DFT results

LDA, by a search for non-collinear orders run on MnIrSi (Pnma) finished: net moment μ_net with unconstrained spin directions = 0.00 μB per formula unit
r2SCAN, by a search for non-collinear orders run on Mn2CuGa (Fm-3m) finished: net moment μ_net with unconstrained spin directions = 4.83 μB per formula unit
r2SCAN+U, by a search for non-collinear orders run on Co3FeF12 (P-1) finished: net moment μ_net with unconstrained spin directions = 0.25 μB per formula unit